{"formula": "orthorhombic InCu₃O₆", "sg": "Cmmm, #65", "xc": "r²SCAN", "largest spin moment within a sphere [μB]": 0.92, "best other order less best altermagnet [meV per magnetic atom]": -14}
{"formula": "weberite-type NbGd₃O₇", "sg": "Cmcm, #63", "xc": "r²SCAN", "largest spin moment within a sphere [μB]": 6.87, "mean spin splitting in the top 1 eV of filled states [eV]": 0.008, "mean spin splitting in the bottom 1 eV of empty states [eV]": 0.002, "best other order less best altermagnet [meV per magnetic atom]": 0.1}
{"formula": "orthorhombic CoCa₃N₃", "sg": "Cmcm, #63", "xc": "r²SCAN", "largest spin moment within a sphere [μB]": 1.38}
{"formula": "orthorhombic Zn₅CuTi₆", "sg": "Cmmm, #65", "xc": "r²SCAN", "largest spin moment within a sphere [μB]": 0.70}
{"formula": "orthorhombic SnZnCo", "sg": "Cmcm, #63", "xc": "r²SCAN", "largest spin moment within a sphere [μB]": 0.98}
{"formula": "Sc2NpO6", "sg": "P42/mnm", "xc": "r2SCAN+U", "largest spin moment within a sphere [μB]": 1.06, "best other order less best altermagnet [meV per magnetic atom]": -1.2}
{"formula": "orthorhombic In₅Co₂Y", "sg": "Immm, #71", "xc": "r²SCAN", "largest spin moment within a sphere [μB]": 1.35}
{"formula": "orthorhombic MnAgNaBr₄", "sg": "Imma, #74", "xc": "r2SCAN+U+rVV10", "largest spin moment within a sphere [μB]": 4.44}
{"formula": "triclinic Al₈Cr₄Si₃", "sg": "P-1, #2", "xc": "r²SCAN", "largest spin moment within a sphere [μB]": 2.00}
{"formula": "CmSI", "sg": "R-3m", "xc": "r2SCAN+rVV10", "largest spin moment within a sphere [μB]": 6.68}
{"formula": "Nb3Mn8Ga", "sg": "R3m", "xc": "r²SCAN", "largest spin moment within a sphere [μB]": 2.98}
{"formula": "PuIn", "sg": "P4/mmm", "xc": "r²SCAN", "largest spin moment within a sphere [μB]": 5.40}
{"formula": "monoclinic lead manganite", "sg": "C2/c, #15", "xc": "r2SCAN+U", "largest spin moment within a sphere [μB]": 2.56, "mean spin splitting in the top 1 eV of filled states [eV]": 0.031, "mean spin splitting in the bottom 1 eV of empty states [eV]": 0.042, "best other order less best altermagnet [meV per magnetic atom]": 1.4}
{"formula": "monoclinic UPb₂Li₃S₆", "sg": "C2/m, #12", "xc": "r²SCAN", "largest spin moment within a sphere [μB]": 1.21}
{"formula": "Zr8Co3Pd", "sg": "C222", "xc": "r²SCAN", "largest spin moment within a sphere [μB]": 1.09}
{"formula": "triclinic CoZnP₂O₇", "sg": "P-1, #2", "xc": "r2SCAN+U", "largest spin moment within a sphere [μB]": 2.62}
{"formula": "tetragonal AuBaF₄", "sg": "I4/mcm, #140", "xc": "r²SCAN", "largest spin moment within a sphere [μB]": 0.58, "best other order less best altermagnet [meV per magnetic atom]": -2.7}
{"formula": "monoclinic IrMnO₆", "sg": "C2, #5", "xc": "r2SCAN+rVV10", "largest spin moment within a sphere [μB]": 2.20}
{"formula": "tetragonal AlCo₄La₂Ge₃", "sg": "P-4m2, #115", "xc": "r²SCAN", "largest spin moment within a sphere [μB]": 1.48}
{"formula": "monoclinic Gd₂NF₃", "sg": "C2/m, #12", "xc": "r²SCAN", "largest spin moment within a sphere [μB]": 6.85}
{"formula": "cubic GaRhMnNb", "sg": "F-43m, #216", "xc": "r²SCAN", "largest spin moment within a sphere [μB]": 3.35}
{"formula": "rhombohedral PdRh₂Cr", "sg": "R-3m, #166", "xc": "r²SCAN", "largest spin moment within a sphere [μB]": 2.48}
{"formula": "tetragonal IrPdO₄", "sg": "I4₁md, #109", "xc": "r²SCAN", "largest spin moment within a sphere [μB]": 0.28, "mean spin splitting in the top 1 eV of filled states [eV]": 0.070, "mean spin splitting in the bottom 1 eV of empty states [eV]": 0.047, "best other order less best altermagnet [meV per magnetic atom]": 4.5}
{"formula": "trigonal RhBiCaO₆", "sg": "P-31c, #163", "xc": "r²SCAN", "largest spin moment within a sphere [μB]": 0.87}